DFT results

monoclinic HfO2 (P21/c), In on Hf's site next to interstitial H by DFT-HSE06 → E_bind for EF at midgap (energy cost of separating the pair) 0.48 eV, E_bind for EF at the CBM (energy cost of separating the pair) -0.13 eV, E_bind for neutral pair from neutral constituents (energy cost of separating the pair) 5.34 eV
hexagonal lanthana, H–N complex (H_i–N_O) by DFT-HSE06 → E_bind for N_O′ + H_i• ⇌ (N_O–H_i)× (energy cost of separating the pair) 1.48 eV, E_bind for N_O′ + H_i′ ⇌ (N_O–H_i)′′ (energy cost of separating the pair) -0.05 eV
cubic gallium(III) arsenide, O–N complex (O_As–N_As) by DFT-HSE06 → E_bind for N_As× + O_As• ⇌ (N_As–O_As)• (energy cost of separating the pair) 0.23 eV
IGZO (P2/m), vacancy–N complex (V_Ga–N_O), an ordered alloy by DFT-HSE06 (remark: the host may rearrange around N_O–v_Ga(+4); N_O–v_Ga(+4) may not be converged; N_O(+4) may not be converged; the host may rearrange around v_Ga(0); v_Ga can rearrange into a lower defect) → E_bind for N_O•••• + V_Ga× ⇌ (N_O–V_Ga)•••• (energy cost of separating the pair) 5.78 eV
zinc-blende Si0.5Ge0.5, vacancy–Sb complex (V_Si–Sb_Si), an ordered alloy by DFT-HSE06 (remark: Sb_Si–v_Si(-1) can rearrange into a lower defect; Sb_Si–v_Si can rearrange into a lower defect) → E_bind for Sb_Si• + V_Si′′ ⇌ (Sb_Si–V_Si)′ (energy cost of separating the pair) 0.84 eV
bixbyite indium(III) oxide (Ia-3), H–F complex (H_i–F_i) by PBE0 (remark: F_i can rearrange into a lower defect) → E_bind for F_i× + H_i• ⇌ (F_i–H_i)• (energy cost of separating the pair) 0.16 eV, E_bind for F_i′ + H_i• ⇌ (F_i–H_i)× (energy cost of separating the pair) 0.88 eV
wurtzite gallium(III) nitride (P63mc), Zn–Si complex (Zn_Ga–Si_Ga) by DFT-HSE06 → E_bind for Si_Ga• + Zn_Ga′ ⇌ (Si_Ga–Zn_Ga)× (energy cost of separating the pair) 0.56 eV
monoclinic gallium(III) oxide, Hf–Cl complex (Hf_Ga–Cl_O) by DFT-HSE06 → E_bind for Cl_O• + Hf_Ga• ⇌ (Cl_O–Hf_Ga)•• (energy cost of separating the pair) -0.89 eV
diamond cubic Si (Fd-3m), B on Si's site next to C on Si's site by DFT-r2SCAN → E_bind for B_Si′ + C_Si× ⇌ (B_Si–C_Si)′ (energy cost of separating the pair) -0.75 eV